Calculated properties

With r2SCAN, we obtain for a cadmium atom occupying an indium lattice site in AlInLa$_2$Pd$_4$ (P$\bar{3}$m1) (sublattice concentration 1/4) a ΔE$_{sub}$ of 0.5 eV.